Simulation summary

We ran r²SCAN+rVV10 on matlockite-type strontium fluoride iodide and found that its field gradient Vzz (Sr) is 3.89 ×10²¹ V/m², its field gradient's asymmetry (Sr) is 0.00, its quadrupole coupling size (Sr) is 28.7 MHz, its highest NQR line (Sr) is 4.78 MHz, its field gradient Vzz (I) is -4.69 ×10²¹ V/m² and its field gradient's asymmetry (I) is 0.00.
We ran r²SCAN+rVV10 on TiAg2Cs2S4 (space group P42/mcm, #132) and found that its field gradient Vzz (Cs) is -2.94 ×10²¹ V/m², its field gradient's asymmetry (Cs) is 0.53, its quadrupole coupling size (Cs) is 0.244 MHz, its highest NQR line (Cs) is 0.051 MHz, its field gradient Vzz (Ag) is -4.76 ×10²¹ V/m² and its field gradient's asymmetry (Ag) is 0.38.
We ran r²SCAN+rVV10 on C14H18Cl2N2Pd (space group P-1, #2) and found that its field gradient Vzz (N) is -3.50 ×10²¹ V/m², its field gradient's asymmetry (N) is 0.41, its quadrupole coupling size (N) is 1.73 MHz, its highest NQR line (N) is 1.48 MHz, its field gradient Vzz (Cl) is 18.5 ×10²¹ V/m² and its field gradient's asymmetry (Cl) is 0.15.
When Zn3Ag3Mg (space group P63/m, #176) is calculated with r²SCAN, the field gradient Vzz (Zn) is -1.00 ×10²¹ V/m², the field gradient's asymmetry (Zn) is 0.41, the quadrupole coupling size (Zn) is 2.95 MHz and the highest NQR line (Zn) is 0.859 MHz.
When ZrHf2N (space group Cmmm, #65) is calculated with r²SCAN, the field gradient Vzz (Hf) is 29.4 ×10²¹ V/m², the field gradient's asymmetry (Hf) is 0.26, the quadrupole coupling size (Hf) is 2397 MHz, the highest NQR line (Hf) is 510 MHz, the field gradient Vzz (Zr) is -4.42 ×10²¹ V/m² and the field gradient's asymmetry (Zr) is 0.08.
We ran r²SCAN+U on MnCu3O6 (space group Cmmm, #65) and found that its field gradient Vzz (Mn) is 2.78 ×10²¹ V/m², its field gradient's asymmetry (Mn) is 0.85, its quadrupole coupling size (Mn) is 22.2 MHz and its highest NQR line (Mn) is 6.02 MHz.
We ran r²SCAN on Sc2Ti4Ge3C3 (space group C2/c) and found that its field gradient Vzz (Sc) is -0.48 ×10²¹ V/m², its field gradient's asymmetry (Sc) is 0.38, its quadrupole coupling size (Sc) is 2.55 MHz and its highest NQR line (Sc) is 0.538 MHz.
When AuAg3Pt3 (space group P63/m, #176) is calculated with r²SCAN, the field gradient Vzz (Ag) is 1.99 ×10²¹ V/m² and the field gradient's asymmetry (Ag) is 0.93.
We ran r²SCAN on Zn2Ag2Y (space group C2/m, #12) and found that its field gradient Vzz (Y) is 4.46 ×10²¹ V/m², its field gradient's asymmetry (Y) is 0.14, its field gradient Vzz (Ag) is 4.69 ×10²¹ V/m², its field gradient's asymmetry (Ag) is 0.12, its field gradient Vzz (Zn) is -2.68 ×10²¹ V/m² and its field gradient's asymmetry (Zn) is 0.06.
When AmOS (space group Cmce) is calculated with r²SCAN, the field gradient Vzz (O) is -0.80 ×10²¹ V/m², the field gradient's asymmetry (O) is 0.06, the quadrupole coupling size (O) is 0.494 MHz, the highest NQR line (O) is 0.148 MHz, the field gradient Vzz (S) is 24.6 ×10²¹ V/m² and the field gradient's asymmetry (S) is 0.00.
We ran r²SCAN+U on MnSb3P6O24 (space group P1, #1) and found that its field gradient Vzz (Mn) is -9.87 ×10²¹ V/m², its field gradient's asymmetry (Mn) is 0.12, its quadrupole coupling size (Mn) is 78.7 MHz and its highest NQR line (Mn) is 23.6 MHz.
We ran r²SCAN on MgMnZn4 (space group F-43m) and found that its field gradient Vzz (Mg) is -0.05 ×10²¹ V/m², its field gradient's asymmetry (Mg) is 0.00, its quadrupole coupling size (Mg) is 0.260 MHz, its highest NQR line (Mg) is 0.078 MHz, its field gradient Vzz (Mn) is -0.47 ×10²¹ V/m² and its field gradient's asymmetry (Mn) is 0.00.
We ran r²SCAN on CsSiP2O7F (space group P21, #4) and found that its field gradient Vzz (Cs) is -2.26 ×10²¹ V/m², its field gradient's asymmetry (Cs) is 0.79, its quadrupole coupling size (Cs) is 0.188 MHz, its highest NQR line (Cs) is 0.038 MHz, its field gradient Vzz (Si) is -1.12 ×10²¹ V/m² and its field gradient's asymmetry (Si) is 0.26.
When Ga3Ir2NiZr3 (space group P-62m, #189) is calculated with r²SCAN, the field gradient Vzz (Zr) is 6.49 ×10²¹ V/m², the field gradient's asymmetry (Zr) is 0.35, the quadrupole coupling size (Zr) is 27.6 MHz, the highest NQR line (Zr) is 8.09 MHz, the field gradient Vzz (Ni) is 3.87 ×10²¹ V/m² and the field gradient's asymmetry (Ni) is 0.00.
We ran r²SCAN on Th3NpN6 (space group R-3) and found that its field gradient Vzz (Th) is -34.5 ×10²¹ V/m², its field gradient's asymmetry (Th) is 0.13, its quadrupole coupling size (Th) is 2595 MHz and its highest NQR line (Th) is 776 MHz.
We ran r²SCAN+rVV10 on indium(I) fluoride (InF) (space group Aem2, #39) and found that its field gradient Vzz (In) is -11.6 ×10²¹ V/m², its field gradient's asymmetry (In) is 0.31, its quadrupole coupling size (In) is 217 MHz, its highest NQR line (In) is 35.8 MHz, its field gradient Vzz (F) is 3.19 ×10²¹ V/m² and its field gradient's asymmetry (F) is 0.08.